{"formula": "Cd2Ge7O16", "sg": "P-4b2", "xc": "DFT-r2SCAN", "energy above hull [meV/atom]": 12, "cohesive energy [eV/atom]": 4.73, "density [g/cm³]": 5.54, "observed": "density 5.6 g/cm³"}
{"formula": "Fm-3m NaH(100) on Fd-3m Ge(111)", "xc": "r2SCAN+rVV10", "work of separation [J/m²]": 0.875, "shortest distance across [Å]": 1.61, "interface dipole [eV]": -2.03}
{"formula": "strontium nickel antimonide SrNiSb", "sg": "P-6m2, No. 187", "xc": "r2SCAN+rVV10", "permittivity at 633 nm (ε1)": 1.7, "permittivity at 633 nm (ε2)": 8.0}
{"formula": "CaIn", "sg": "Pm-3m", "case": "on the lattice of CaLi", "xc": "DFT-PBEsol", "density of states within about 0.2 eV of the Fermi level [states/eV per atom]": 0.525, "mean Fermi velocity [10⁵ m/s]": 8.657, "shear modulus (Hill average) [GPa]": 15.41, "Young's modulus (Hill average) [GPa]": 37.76, "elastic constant C11 [GPa]": 31.82, "elastic constant C12 [GPa]": 18.41}